Simulation summary

With r2SCAN, we obtain for Ca2Al in I4/mmm a L* value of 84, a CIELAB a* of 1, a b* value of 22 and a C* value in CIELAB color space of 22.
Calculations on valence-band holes in Na2ZnGe in Cmcm with r2SCAN + spin-orbit coupling (remark: The undoped crystal's own electrons and holes change the coefficient by 10 μV/K or more up to 10²⁰ per cm³ at 300 K, up to 10²⁰ at 600 K and up to 10²⁰ at 900 K, and the second set's often at heavier doping and lower temperature too. Those values, of which some even have their sign reversed, hang on the overlap, and on giving electrons and holes the same relaxation time. r2SCAN can close a real gap. HSE06 gives these bands no gap) yield an absolute Seebeck coefficient S(T = 900 K) at doping level N = 1e+18 cm⁻³ of -52 μV/K, an absolute Seebeck coefficient S(T = 900 K) at doping level N = 1e+19 cm⁻³ of -49 μV/K, an absolute Seebeck coefficient S(T = 900 K) at doping level N = 1e+20 cm⁻³ of -21 μV/K and an absolute Seebeck coefficient S(T = 900 K) at doping level N = 1e+21 cm⁻³ of 87 μV/K.
With r2SCAN, we obtain for CeIrSi3 in I4mm a Ce-site μ_spin magnitude (incl. SOC) of 0.79 Bohr magnetons.
With r2SCAN, we obtain for La3Ru in Pnma a 1D u_rms(La) at 0 K of 0.044 Å and a 1D u_rms(Ru) at 0 K of 0.052 Å.
With r2SCAN+U+rVV10, we obtain for NH4VBr3 in P63 an energy offset ΔE to the next same-spin valence band of 0.00 eV.
Calculations on a Ba vacancy defect in Ba3MgTa2O9 in P-3m1 (2d position, fractional coordinates 1/3, 2/3, 0.34) with r2SCAN with HSE06 band edges (remark: further charges may be stable) yield a zero-phonon transition energy for electron capture by the q = -1 defect of 3.98 eV, a Franck-Condon shift d_FC for capture of an electron by a center of charge -1 of 1.26 eV, an average phonon energy ⟨ħω⟩ for electron trapping at a defect of charge -1 of 52 meV, a lower bound to the Huang-Rhys S factor for electron capture at a centre in charge state -1 of 24.2, a classical activation energy for non-radiative electron capture by a centre of charge -1 of 1.47 eV and a photoluminescence peak energy for radiative recombination of a conduction-band electron with the defect in charge state -1 of 2.72 eV.
With r2SCAN, we obtain for AgAuF3 in P21/c a mean Bader effective charge Q_B of Ag of 0.86 e, a mean Bader effective charge Q_B of Au of 1.01 e and a mean Bader effective charge Q_B of F of -0.63 e.
Calculations on FeNi3Pd12 in P4/mmm with r2SCAN yield a volume magnetization μ_0M of 0.53 T.
Calculations on Co2Rh5Pt2 in C2/m with r2SCAN yield a net spin moment of 0.86 μB per atom.
Calculations on Mo2S3Te in C2/m with HSE06+D3 yield an average interlayer spacing of 6.581 Å.
With r2SCAN, we obtain for Nd10S19 in P42/n a bulk modulus B of 82 GPa.
With r2SCAN with HSE06 band edges, we obtain for Al on Ta's site in AlTaO4 in C2/m (in the growth that favours it most) an E_form at the VBM (q = +2) of 1.93 eV, an E_form at the VBM (q = +1) of 1.99 eV, an E_form at the VBM (q = 0) of 3.97 eV, an E_form at the VBM (q = -1) of 5.03 eV and an E_form at the VBM (q = -2) of 7.70 eV.